We ran DFT (r2SCAN) on AlCoFe2 [#47] and found that its imaginary dielectric function ε2 (interband only) at 0.5 eV is 43, its imaginary dielectric function ε2 (interband only) at 0.75 eV is 39, its imaginary dielectric function ε2 (interband only) at 1 eV is 29, its imaginary dielectric function ε2 (interband only) at 1.25 eV is 25, its imaginary dielectric function ε2 (interband only) at 1.5 eV is 23 and its imaginary dielectric function ε2 (interband only) at 2 eV is 16.
When HgRb6O2 [#162] is calculated with r2SCAN+rVV10, the imaginary dielectric function ε2 (interband only) at 0.5 eV is 25, the imaginary dielectric function ε2 (interband only) at 0.75 eV is 8.6, the imaginary dielectric function ε2 (interband only) at 1 eV is 2.3, the imaginary dielectric function ε2 (interband only) at 1.25 eV is 1.1, the imaginary dielectric function ε2 (interband only) at 1.5 eV is 2.4 and the imaginary dielectric function ε2 (interband only) at 2 eV is 2.1.
When Pd2SrAsP [#107] is calculated with DFT (r2SCAN), the imaginary dielectric function ε2 (interband only) at 0.5 eV is 23, the imaginary dielectric function ε2 (interband only) at 0.75 eV is 18, the imaginary dielectric function ε2 (interband only) at 1 eV is 14, the imaginary dielectric function ε2 (interband only) at 1.25 eV is 12, the imaginary dielectric function ε2 (interband only) at 1.5 eV is 9.6 and the imaginary dielectric function ε2 (interband only) at 2 eV is 14.
We ran DFT (r2SCAN) on YSc2AuO [P4/mmm] and found that its imaginary dielectric function ε2 (interband only) at 0.5 eV is 32, its imaginary dielectric function ε2 (interband only) at 0.75 eV is 26, its imaginary dielectric function ε2 (interband only) at 1 eV is 20, its imaginary dielectric function ε2 (interband only) at 1.25 eV is 18, its imaginary dielectric function ε2 (interband only) at 1.5 eV is 21 and its imaginary dielectric function ε2 (interband only) at 2 eV is 18.